Simulation summary

crystal & symmetry & method & result \\
\hline
Zr3Pt2 & I4/mmm & r2SCAN meta-GGA & unit-cell volume 194.6 Å³; number of formula units Z 2; volume per atom 19.46 Å³ \\
HfZr$_{4}$Au & P4/mmm, tetragonal & SOGGA & unit-cell volume (6 atoms) 126.0 Å³; volume per atom 21.00 Å³ \\
ordered In$_{0.5}$Ga$_{0.5}$N & P3m1, trigonal & PBEsol+D3(BJ) & unit-cell volume (4 atoms) 53.35 Å³ \\
double perovskite LiBa$_{2}$OsO$_{6}$ & - & r2SCAN meta-GGA & unit-cell volume 532.0 Å³; number of atoms in the cell 40; volume per atom 13.30 Å³ \\
ordered Ag$_{2}$MgGeTe$_{3.5}$S$_{0.5}$ & P1, triclinic & DFT (PBEsol) & unit-cell volume (16 atoms) 474.3 Å³ \\
Ca$_{2}$Co$_{2}$Rh$_{3}$B$_{4}$ & Fmmm, orthorhombic & r2SCAN meta-GGA & unit-cell volume 554.8 Å³; number of atoms in the cell 44 \\
C$_{10}$H$_{18}$ & P2$_{1}$/c, monoclinic & HSE06+D3 & unit-cell volume (Z = 2) 414.5 Å³ \\
SnSi4 & R3m & DFT (PBEsol) & unit-cell volume (hexagonal axes) 678.5 Å³; number of atoms in the cell 30; volume per atom 22.62 Å³ \\
ReNi$_{5}$ & P$\bar{6}$2m, hexagonal & DFT (PBEsol) & unit-cell volume 65.90 Å³; number of formula units Z 1 \\
copper(III) fluoride & R$\bar{3}$c, rhombohedral & r2SCAN meta-GGA & unit-cell volume (hexagonal axes) 265.4 Å³; number of formula units Z 6 \\
pyrophyllite dehydroxylate (Al$_{2}$Si$_{4}$O$_{11}$) & - & MACE-MPA-0+D3(BJ) (machine-learned potential) & unit-cell volume 223.7 Å³; number of atoms in the cell 17; volume per atom 13.16 Å³ \\
AuAg4In & P3m1 & PET-OMat-S (machine-learned potential) & unit-cell volume (Z = 1) 113.2 Å³; volume per atom 18.87 Å³ \\
gamma-tungsten oxide (W$_{18}$O$_{49}$) & - & r2SCAN+U & unit-cell volume (Z = 1) 887.8 Å³ \\
Sc$_{3}$ZrSe$_{4}$ & Pm$\bar{3}$m, cubic & r2SCAN meta-GGA & unit-cell volume (Z = 1) 163.0 Å³ \\
K$_{2}$BiNbO$_{6}$ & Pmm2, orthorhombic & MACE-MPA-0 (machine-learned potential) & unit-cell volume 147.2 Å³; number of formula units Z 1 \\
TaRh & Pmma, orthorhombic & r2SCAN meta-GGA & unit-cell volume 62.88 Å³; number of atoms in the cell 4 \\
Nb2WMo & P4/mmm & HSE06 hybrid DFT & unit-cell volume 66.11 Å³; number of formula units Z 1 \\
Sn2MgO3 & Cmm2 & DFT-LDA & unit-cell volume (Z = 4) 395.7 Å³ \\
MgHfNi2Bi2 & I-42d & r2SCAN meta-GGA & unit-cell volume (Z = 4) 476.7 Å³; volume per atom 19.86 Å³ \\
VRh & Cmmm, orthorhombic & vdW-DF & unit-cell volume 113.7 Å³; number of atoms in the cell 8; volume per atom 14.21 Å³ \\
La8Ga2Bi & C2/m & r2SCAN meta-GGA & unit-cell volume 694.8 Å³; number of formula units Z 2 \\
LiSiBO$_{4}$ & Pc, monoclinic & r2SCAN meta-GGA & unit-cell volume 395.2 Å³; number of formula units Z 6; volume per atom 9.410 Å³ \\
D024 HfPd$_{3}$ & P6$_{3}$/mmc, hexagonal & DFT (PBEsol) & unit-cell volume 247.7 Å³; number of formula units Z 4 \\
cubic aluminum phosphide & - & DFT-LDA & unit-cell volume 161.5 Å³; number of atoms in the cell 8 \\
ordered Ga$_{0.25}$Al$_{0.75}$As$_{0.5}$Sb$_{0.25}$P$_{0.25}$ & Pm, monoclinic & DFT (PBEsol) & unit-cell volume (8 atoms) 189.1 Å³; volume per atom 23.64 Å³ \\
CrFeCl$_{4}$ & Cm, monoclinic & DFT-LDA & unit-cell volume 229.4 Å³; number of atoms in the cell 12 \\
wulfenite (PbMoO4) & I41/a & MS2 & unit-cell volume 355.4 Å³; number of formula units Z 4 \\
SrCaFeNbO6 & F-43m & MACE-MPA-0 (machine-learned potential) & unit-cell volume 514.3 Å³; number of formula units Z 4; volume per atom 12.86 Å³ \\
InGa4Sb5 & R3m & r2SCAN meta-GGA & unit-cell volume (hexagonal axes, 30 atoms) 902.8 Å³; volume per atom 30.09 Å³ \\
Ge$_{2}$SnTiO$_{6}$ & Fm$\bar{3}$m, cubic & MACE-MPA-0 (machine-learned potential) & unit-cell volume (Z = 4) 498.6 Å³ \\
CoRu$_{3}$Ag$_{6}$Cu$_{6}$ & Pm, monoclinic & MACE-MPA-0 (machine-learned potential) & unit-cell volume 234.6 Å³; number of formula units Z 1; volume per atom 14.66 Å³ \\
InZrCu$_{4}$ & F$\bar{4}$3m, cubic & DFT (PBEsol) & unit-cell volume 344.1 Å³; number of atoms in the cell 24; volume per atom 14.34 Å³ \\